Calculated properties

ScInS₃ in I4₁/amd | r2SCANh | unit cell volume: 1864 Å³ | number of formula units Z: 16
Mg2STe in I-42d | PET-MAD-S 1.6 (machine-learned potential) | conventional cell volume: 442.2 Å³ | number of formula units Z: 4
hexagonal La2O3 in P-3m1 | PBE+D3 | volume of the conventional unit cell: 81.30 Å³ | number of atoms in the cell: 5
InAlTe₂ in C2/c | r2SCAN+rVV10 | volume of the conventional unit cell: 2117 Å³ | number of atoms in the cell: 64
Rb₂KZrOF₅ in I4mm | SevenNet-l3i5 (machine-learned potential) | cell volume: 405.9 Å³ | number of atoms in the cell: 20
Ga₆NP₄As in P3m1 | DFT-PBEsol | unit-cell volume (12 atoms): 228.1 Å³ | volume per atom: 19.01 Å³
Ti₃MoRu₃Co in P4mm | CHGNet 0.3.0 (machine-learned potential) | unit-cell volume: 114.7 Å³ | number of atoms in the cell: 8
Co₂AgAl in Fmmm | EAM (force field) | unit cell volume (16 atoms): 226.7 Å³
Bi₂Ge₃O₉ in P6₃/m | PBE+D3 | cell volume V (28 atoms): 425.6 Å³
ZrTiGe₂O₈ in C222 | GAM | cell volume V: 291.3 Å³ | number of formula units Z: 2
TaW₅Rh₂ in P-4m2 | DFT-PBEsol | cell volume (8 atoms): 123.8 Å³
alpha-Ca | PET-MAD-S 1.6 (machine-learned potential) | unit cell volume (4 atoms): 172.5 Å³
Mg3RuGa3Ge2 in P-62m | DFT (LDA) | cell volume V (Z = 1): 151.0 Å³
BaOs₂O₆ in P4/m | DFT-r2SCAN | unit cell volume: 581.9 Å³ | number of formula units Z: 5
Ca₂F₃Cl in R3m | PET-MAD-S 1.6 (machine-learned potential) | cell volume (hexagonal axes): 301.9 Å³ | number of atoms in the cell: 18
SnSbTe₃ in R-3 | DFT-HSE06 | cell volume V (hexagonal axes, 30 atoms): 1095 Å³
NaCrSe₂ in R-3m | PW91 | volume of the unit cell (hexagonal axes, Z = 3): 256.0 Å³
Ti₄Se₃S in C2 | GFN1-xTB (tight binding) | cell volume V: 284.8 Å³ | number of formula units Z: 2
LiBC in P63/mmc | SevenNet-l3i5 (machine-learned potential) | volume of the conventional unit cell (6 atoms): 46.00 Å³
Mg₄Ag₃ in I4/mmm | DFT-r2SCAN | unit cell volume: 260.6 Å³ | number of formula units Z: 2
2H-CuInO₂ | DFT (LDA) | unit cell volume (Z = 2): 107.3 Å³
SrRu₂HfO₆ in Fm-3m | SevenNet-0 (machine-learned potential) | cell volume: 484.8 Å³ | number of atoms in the cell: 40
NbO₂F in Amm2 | r2SCAN+D4 | unit cell volume: 123.0 Å³ | number of atoms in the cell: 8
Ti₆FePd in C2/m | DFT-r2SCAN | cell volume: 249.0 Å³ | number of atoms in the cell: 16